Computed values

With r²SCAN+rVV10, we obtain for CsMgCl3 (caesium magnesium chloride) (P6_3/mmc, hexagonal) a unit cell volume (Z = 2) of 272.8 Å³ and a volume per atom of 27.28 Å³.
With HSE06, we obtain for B4InN4P (R3m, rhombohedral) a volume of the unit cell (hexagonal axes) of 257.4 Å³ and a number of atoms in the cell of 30.
Calculations on CsNa2O4V (I-42m, tetragonal) with PET-MAD-S 1.6 (machine-learned potential) yield a cell volume of 266.0 Å³ and a number of atoms in the cell of 16.
With r²SCAN, we obtain for CdCu6La4Sn8Zn (I-42m, tetragonal) a cell volume V (40 atoms) of 889.4 Å³.
With r²SCAN, we obtain for Ga2In3PSb4 (Imm2, orthorhombic) a unit cell volume of 612.7 Å³ and a number of atoms in the cell of 20.
With r²SCAN, we obtain for Cu4Ni3Rh (I4/mmm, tetragonal) a unit cell volume of 182.8 Å³, a number of atoms in the cell of 16 and a volume per atom of 11.42 Å³.
With PBEsol, we obtain for CoO (cobaltous oxide) (P6_3mc, hexagonal) (remark: not the ground state; doubtful) a unit cell volume (4 atoms) of 36.97 Å³.
With r²SCAN+D3(BJ), we obtain for Bi3S2SbTe4 (Cm, monoclinic) a volume of the unit cell of 626.1 Å³ and a number of atoms in the cell of 20.
Calculations on AuOCl (gold(III) oxide chloride) (Pmmn, orthorhombic) with optB86b-vdW yield a volume of the unit cell of 116.9 Å³, a number of atoms in the cell of 6 and a volume per atom of 19.48 Å³.
With r²SCAN+D4, we obtain for AsSSe (C2/m, monoclinic) a conventional cell volume (12 atoms) of 273.5 Å³.
Calculations on CsCl-type AgY with PBEsol yield a cell volume V of 46.00 Å³, a number of formula units Z of 1 and a volume per atom of 23.00 Å³.
With r²SCAN, we obtain for CuGaS4SrZn (I-4, tetragonal) a cell volume of 332.2 Å³ and a number of atoms in the cell of 16.
Calculations on AgAsPbS3 (P2_1/c, monoclinic) with HSE06 yield a conventional cell volume (24 atoms) of 578.7 Å³ and a volume per atom of 24.11 Å³.
Calculations on Ag3Hf3Pt2 (P-62m, hexagonal) with r²SCAN yield a unit cell volume (Z = 1) of 151.2 Å³.
Calculations on Fe3NiS6 (R-3, rhombohedral) with PBEsol yield a conventional cell volume (hexagonal axes) of 421.8 Å³, a number of formula units Z of 3 and a volume per atom of 14.06 Å³.
Calculations on La2MoO6 (I-42m, tetragonal) with HSE06 yield a conventional cell volume (Z = 2) of 296.8 Å³.
Calculations on L12 Ir3Zr (Pm-3m, cubic) with PBE yield a conventional cell volume of 62.58 Å³ and a number of atoms in the cell of 4.
With HSE06+D3, we obtain for TeS2 (tellurium disulfide) (P-3m1, trigonal) a cell volume of 74.20 Å³ and a number of atoms in the cell of 3.
Calculations on scheelite zirconium orthogermanate with PBE yield a unit-cell volume of 258.0 Å³, a number of atoms in the cell of 24 and a volume per atom of 10.75 Å³.
Calculations on Au4Cd2Sn3BiSb2 (I-42m) with HSE06 yield a volume of the unit cell (Z = 2) of 603.2 Å³.
With r²SCAN, we obtain for CrFe2Rh (Pmm2, orthorhombic) a conventional cell volume (4 atoms) of 51.56 Å³.
With r²SCAN+rVV10, we obtain for KO2Sc (P6_3/mmc, hexagonal) a unit cell volume of 107.8 Å³ and a number of formula units Z of 2.
Calculations on N2TiZr (C2/m, monoclinic) with PET-MAD-S 1.6 (machine-learned potential) yield a volume of the unit cell of 261.3 Å³ and a number of atoms in the cell of 24.
Calculations on YbF2 (ytterbium difluoride) (Fm-3m, cubic) with r²SCAN yield a unit cell volume (12 atoms) of 170.6 Å³ and a volume per atom of 14.22 Å³.